{"compound": "trigonal Zn3S2Te", "space_group": "P3m1", "system": "(11-20) surface plane, 7.9 Å thick film", "method": "TASK", "surface electron affinity [eV]": 2.5}
{"compound": "GeSi7", "space_group": "P-43m", "method": "DFT-r2SCAN", "bulk modulus [GPa]": 94}
{"compound": "TbZnB5O10", "space_group": "P21/c", "method": "DFT-r2SCAN", "nearest neighbours (B–O) [Å]": 1.34, "nearest neighbours (Zn–O) [Å]": 2.03, "nearest neighbours (Tb–O) [Å]": 2.26}
{"compound": "hexagonal BaAgAs", "space_group": "P6_3/mmc", "method": "r2SCAN+rVV10", "gap slope with pressure [meV/GPa]": 70.8, "theoretical gap slope with log volume [eV]": -3.65, "theoretical least direct gap slope with log volume [eV]": -3.65, "hydrostatic bulk modulus [GPa]": 51.6}
{"compound": "Fe5Si", "space_group": "P-3m1", "method": "DFT-r2SCAN", "bulk modulus [GPa]": 175}
{"compound": "rhombohedral BiFeB2O6", "space_group": "R-3", "method": "DFT (LDA)", "remark": "not the ground state", "theoretical band gap [eV]": 0.5}
{"compound": "triclinic silver ditungstate (Ag2W2O7)", "space_group": "P-1", "system": "Cl_O, Wyckoff 2i, x = 0.17, y = 0.51, z = 0.7, at equilibrium with the decomposition phases", "method": "r2SCAN with HSE06 band edges", "formation energy with Fermi level at valence band top (charge 0) [eV]": 2.56, "formation energy with Fermi level at valence band top (charge -1) [eV]": 5.22}
{"compound": "tetragonal BaIn2Sn2", "space_group": "I4/mmm", "method": "DFT-r2SCAN", "absorption of a small sphere in water (400 to 700 nm) [μm²/μm³]": 12, "absorption of a small sphere in water (700 to 1350 nm) [μm²/μm³]": 5.1}
{"compound": "tetragonal SrTe3", "space_group": "P4/mmm", "method": "r2SCAN+rVV10", "unscreened plasma energy of free electrons [eV]": 7.30, "least unscreened plasma energy over polarisations [eV]": 7.18, "lowest plasmon [eV]": 3.29, "width of clear window above plasmon [eV]": 0.00, "plasmonic quality −ε1/ε2 at 633 nm": 7.2, "sunlight absorbed by an opaque piece [%]": 14}
{"compound": "orthorhombic CsSmGeS4", "space_group": "P2_12_12_1", "method": "r2SCAN+rVV10", "electrons per atom (filled shells, Cs 5p)": 6.0, "band centre from the valence band top (filled shells, Cs 5p) [eV]": -7.37, "electrons per atom (filled shells, Sm 5d)": 1.7, "electrons per atom (filled shells, Ge 4s)": 1.1, "band centre from the valence band top (filled shells, Ge 4s) [eV]": -9.71, "electrons per atom (filled shells, Ge 4p)": 2.2}
{"compound": "orthorhombic La3AlO6", "space_group": "Cmc2_1", "method": "DFT-r2SCAN", "volume [Å³ per atom]": 16}
{"compound": "tetragonal ZrMnCo2Ir2Al2", "space_group": "P-4m2", "method": "r2SCAN + spin-orbit coupling", "orbital moments (spins along c, Zr) [μB]": 0.000}
{"compound": "tetragonal CeFeGe3", "space_group": "I4mm", "system": "under uniaxial strain of -2% in the [001] direction", "method": "DFT (LDA)", "remark": "doubtful: the average over energy may be far from the value at the Fermi level itself, and can even change the other way", "density of states within about 0.2 eV of the Fermi level [states/eV per atom]": 1.198}
{"compound": "trigonal Zr2MoC3", "space_group": "P-3m1", "method": "DFT-r2SCAN", "density [g/cm³]": 7.24, "cohesive energy [eV/atom]": 7.30, "states at Fermi level [per eV per atom]": 0.242}
{"compound": "bismuth-I", "system": "Sb_Bi, substituted fraction x = 1/32", "method": "TM", "remark": "doubtful", "density of states within about 0.4 eV of the Fermi level [states/eV per atom]": 0.188}
{"compound": "amorphous Si33.33O66.67", "system": "Lu_Si", "method": "DFT-HSE06", "remark": "this method failed its lab check; a learned potential made the glass; HSE06 spreads holes too much in silica", "standard deviation over sites of the transition level above valence band (0/-1) [eV]": 0.31}
{"compound": "Y3GaSe6", "space_group": "Cmc21", "method": "r2SCAN+rVV10", "theoretical band gap [eV]": 1.9}
{"compound": "hexagonal BaCa2In6O12", "space_group": "P-6", "method": "DFT-r2SCAN", "strongest Raman line [cm-1]": 531, "strongest Raman line percent of area": 22, "strongest Raman line efficiency [×10⁻⁹ per cm per sr]": 45, "total Raman efficiency [×10⁻⁹ per cm per sr]": 210, "mean electronic permittivity": 4.23}
{"compound": "triclinic C10H6N2O4", "space_group": "P-1", "method": "r2SCAN+rVV10", "shear modulus [GPa]": 5.5, "Young's modulus [GPa]": 14.4, "Poisson ratio": 0.32, "density [g/cm³]": 1.69, "hydrostatic bulk modulus [GPa]": 10.6, "universal anisotropy index": 11}
{"compound": "Sr3GaAl3", "space_group": "C2/m", "method": "DFT-r2SCAN", "absorption of a small sphere in water (400 to 700 nm) [μm²/μm³]": 19, "absorption of a small sphere in water (700 to 1350 nm) [μm²/μm³]": 7.0}
{"compound": "orthorhombic Gd2TiO5", "system": "(001) surface plane, O termination above Gd, from the bulk band edges", "method": "DFT-HSE06", "surface ionization energy [eV]": 6.4}
{"compound": "Ca2Ir5InB2", "space_group": "P4/mbm", "method": "DFT-r2SCAN", "states at Fermi level with spin-orbit coupling [per eV per atom]": 0.27}
{"compound": "hexagonal La3Pd2CuIn3", "space_group": "P-62m", "method": "DFT-r2SCAN", "field gradient Vzz (In) [×10²¹ V/m²]": 4.64, "field gradient's asymmetry (In)": 0.76, "quadrupole coupling size (In) [MHz]": 86.7, "highest NQR line (In) [MHz]": 13.8}
{"compound": "tetragonal La2HfN2S2", "space_group": "I4/mmm", "method": "HSE06 + spin-orbit coupling", "undoped conductivity over relaxation time (900 K) [×10¹⁸ per Ω m s]": 0.00028}
{"compound": "trigonal LaMnCrO6", "space_group": "P-31c", "method": "r2SCAN+U", "bulk over shear modulus": 2.84, "longitudinal sound speed [km/s]": 6.62, "transverse sound speed [km/s]": 3.24, "mean sound speed [km/s]": 3.64, "Debye temperature [K]": 471, "minimum lattice thermal conductivity [W/(m K)]": 1.4}
{"compound": "MoMnGaC", "space_group": "P-3m1", "method": "DFT-r2SCAN", "net moment [μB per atom]": 0.6}
{"compound": "La4Ga2O9 cuspidine", "system": "electrons", "method": "r2SCAN + spin-orbit coupling", "Seebeck coefficient at 300 K (doping 1e+18 per cm³) [μV/K]": -414, "Seebeck coefficient at 300 K (doping 1e+19 per cm³) [μV/K]": -222, "Seebeck coefficient at 300 K (doping 1e+20 per cm³) [μV/K]": -78}
{"compound": "orthorhombic Sr3Pt2Sn7", "space_group": "Cmmm", "method": "DFT-r2SCAN", "plasma frequency [eV]": 4.25, "rms Fermi velocity [×10⁵ m/s]": 6.15, "resistivity times mean free path [×10⁻¹⁶ Ω m²]": 17.9, "lowest plasma frequency [eV]": 2.80, "highest plasma frequency [eV]": 4.90, "resistivity times mean free path along best axis [×10⁻¹⁶ Ω m²]": 14.2}
{"compound": "orthorhombic Tl2AgSrBr5", "space_group": "Cmc2_1", "method": "r2SCAN+rVV10", "energy above hull [meV/atom]": 27, "cohesive energy [eV/atom]": 3.23, "density [g/cm³]": 5.80, "formation energy with spin-orbit coupling [eV/atom]": -1.274}
{"compound": "hexagonal Pt2Ge(10-10)/cubic antiperovskite Ca3PN(110) stack", "method": "r2SCAN+rVV10 with HSE06 band edges", "remark": "this method failed a lab check: a barrier's change between two metals on one substrate", "electron barrier [eV]": 1.36, "hole barrier [eV]": 0.25}
{"compound": "hexagonal Co2BC", "space_group": "P-6m2", "method": "EV93", "theoretical band gap [eV]": 0.0}
{"compound": "rhombohedral RbBrCl2", "space_group": "R-3m", "method": "DFT-HSE06", "theoretical band gap [eV]": 3.7}